formula, symmetry, system, theory, remark, result
AuV5, "Cmmm, no. 65", -, r2SCAN, -, electronic DOS in a window of about ±0.4 eV centered on the Fermi energy 0.957 states/eV per atom
NbS2, "R-3m, no. 166", -, rVV10, -, volume per atom 20.4 Å^3/atom
U2Ba2O7, "Imma, no. 74", at T = 300 K, r²SCAN+U, -, κph ∥ a 1.6 W/m·K; lattice contribution to the b-axis thermal conductivity 1.7 W/m·K; lattice part of the thermal conductivity along c 1.6 W/m·K
BaP4Te2, Pnma, "Te vacancy, site 4c at 0.44 0.25 0.44", r²SCAN+rVV10 with HSE06 band edges, -, luminescence band width at room temperature for capture of a hole by the defect with charge -2 0.38 eV
NiB4, "R-3m, no. 166", "(0001) biaxial strain, ε = +1%", PBEsol, without LO-TO splitting, maximum zone-center phonon frequency (no LO-TO splitting) 951 cm^-1
GdSBr, "P2_1/c, no. 14", -, r²SCAN+rVV10, -, EFG Vzz (Gd) 9.29 ×10²¹ V/m²; EFG asymmetry (Gd) 0.78; modulus of the gadolinium nuclear quadrupole coupling e²Qq/h 285 MHz; position of the highest-frequency peak in the gadolinium NQR spectrum 157 MHz; EFG Vzz (S) -1.26 ×10²¹ V/m²; EFG asymmetry (S) 0.89
Zr2CoCaO6, "R-3, no. 148", -, HSE06, -, calculated direct gap Eg^dir 4.42 eV
RaPb3Cl8, Pm-3m, -, r²SCAN+rVV10, -, electron band mass 0.47 mₑ
chalcopyrite AgGaS2, I-42d, Ga 2p3/2 core level, HSE06, -, BE relative to the VBM 1113.78 eV
MoCuNi2, I-4m2, -, PBEsol, -, "lowest zone-center optical phonon frequency (negative if imaginary) 188.6 cm^-1; ρab (phonon-limited, 300 K) 26.22 μΩ·cm; ρc (phonon-limited, 300 K) 136.2 μΩ·cm; e-ph coupling constant 0.370; electron mean free path λ (300 K) 2.933 nm"
SnEuI4, "C2/m, no. 12", -, r²SCAN+rVV10, -, on-site magnetic moment m_Eu 6.92 Bohr magnetons
Hf7SiO16, "P1, no. 1", -, r2SCAN, -, bulk modulus B0 172 GPa
KTmS2, R-3m, -, HSE06, 4f levels left out, calculated direct gap Eg^dir 4.14 eV; calculated electronic band gap Eg with SOC included 3.21 eV
Al4Sc5La, "P4/mmm, no. 123", -, r2SCAN, -, L* 83; a* -1; CIE b* 3; chroma (C*ab) 3
Al8LaMg3, "P3, no. 143", -, HSE06, -, electronic DOS in a window of about ±0.4 eV centered on the Fermi energy 0.346 states/eV per atom
PtNi3La2As4, "P-4m2, no. 115", -, r2SCAN, -, average Bader volume of La 20.4 Å^3; average Bader volume of Ni 13.2 Å^3; average Bader volume of Pt 20.6 Å^3; average Bader volume of As 19.0 Å^3